r²SCAN+U predicts that As2Fe2K2O9 (No. 62) has an electrons per atom (filled shells, As 4p) of 1.2, a band centre from the valence band top (filled shells, As 4p) of -5.11 eV, an electrons per atom (filled shells, O 2p) of 5.1 and a band centre from the valence band top (filled shells, O 2p) of -2.94 eV.
r²SCAN+rVV10 shifted to the HSE06 gap predicts that Br6Fr2KSb (No. 225) has an onset of direct absorption at 10 per μm of 3.78 eV, a direct absorption at 589 nm of 0.00 per μm and an efficiency of an ideal solar cell 0.5 μm thick by direct absorption of 0.9 %.